Calculated properties

When TiMnFeAl (space group F-43m) is calculated with DFT-PBEsol, the total spin moment is 1.97 μB per formula unit.

When AgScSe2 (space group P-3m1) is calculated with r²SCAN+rVV10, the total spin moment is 0.00 μB per formula unit.

We ran DFT-HSE06 on Tl5O2Cl (space group Pm) and found that its total spin moment is 0.00 μB per formula unit.

When Ir2PbSn3Ge2 (space group P21/c) is calculated with DFT-r2SCAN, the total spin moment is 0.00 μB per formula unit.

When Sc2FeSi2 (space group Immm) is calculated with DFT-r2SCAN, the total spin moment is 0.00 μB per formula unit.

When chalcopyrite Ga2SbAs is calculated with HSE06+D3, the total spin moment is 0.00 μB per formula unit.

When NdCdGa (space group P-62m) is calculated with DFT-r2SCAN (remark: 4f moments left out), the total spin moment is 0.00 μB per formula unit.

We ran vdW-DF-C09 on MoMnBr5 (space group C2/c) (remark: another spin order may be lower) and found that its total spin moment is 2.00 μB per formula unit.

We ran DFT (LDA) on Nb4RuCo4Ni (space group P4/mmm) (remark: doubtful; another spin order may be lower) and found that its total spin moment is 1.43 μB per formula unit.

We ran DFT-r2SCAN on NbMo2 (space group I4/mmm) and found that its total spin moment is 0.00 μB per formula unit.

When Ru2GeP (space group P21/m) is calculated with DFT-r2SCAN, the total spin moment is 0.00 μB per formula unit.

When SrGa2As2O7 (space group Pnma) is calculated with DFT-r2SCAN, the total spin moment is 0.00 μB per formula unit.

When MgPd4Pt35 (space group I4/m) is calculated with DFT-r2SCAN, the total spin moment is 0.00 μB per formula unit.

We ran DFT-r2SCAN on IrCo2Al3 (space group P4/mmm) (remark: other calculations of this phase find no net moment) and found that its total spin moment is 0.64 μB per formula unit.

We ran DFT-PBEsol on Ti4Ga2C3 (space group R-3m) and found that its total spin moment is 0.00 μB per formula unit.

When EuIrSn2 (space group Cmcm) is calculated with DFT-r2SCAN, the total spin moment is 0.00 μB per formula unit.

We ran DFT-r2SCAN on AgTe3 (space group Im-3m) and found that its total spin moment is 0.00 μB per formula unit.

When ZrGe3 (space group Cmcm) is calculated with DFT-r2SCAN, the total spin moment is 0.00 μB per formula unit.

When Li2Pd (space group P6/mmm) is calculated with DFT-r2SCAN, the total spin moment is 0.00 μB per formula unit.

We ran DFT-r2SCAN on NbSiO4 (space group C2) and found that its total spin moment is 0.00 μB per formula unit.

We ran rSCAN on MnPSe3 (space group R-3) and found that its total spin moment is 0.00 μB per formula unit.

When AgSnF6 (space group P-1) is calculated with DFT-r2SCAN, the total spin moment is 0.00 μB per formula unit.

When GaS (space group C2/m) is calculated with r²SCAN+D4, the total spin moment is 0.00 μB per formula unit.

When SrIr2O6 (space group P-31m) is calculated with DFT-HSE06, the total spin moment is 0.00 μB per formula unit.

When Rb2MgI4 (space group I4/mmm) is calculated with r²SCAN+rVV10, the total spin moment is 0.00 μB per formula unit.

We ran r²SCAN+rVV10 on Si2CO2 (space group I41/amd) and found that its total spin moment is 0.00 μB per formula unit.

We ran r²SCAN+rVV10 on KBaPt4 (space group F-43m) and found that its total spin moment is 0.00 μB per formula unit.

When NbS2ICl (space group P-1) is calculated with vdW-DF-cx, the total spin moment is 0.00 μB per formula unit.

When GaO (space group Amm2) is calculated with DFT-r2SCAN, the total spin moment is 0.00 μB per formula unit.

We ran DFT-r2SCAN on Pb3GeS4 (space group Pm-3m) and found that its total spin moment is 0.00 μB per formula unit.

When Y3Rh (space group Pnma) is calculated with DFT-r2SCAN, the total spin moment is 0.53 μB per formula unit.

When MnFe3Se4 (space group I-42m) is calculated with r²SCAN+rVV10, the total spin moment is 1.00 μB per formula unit.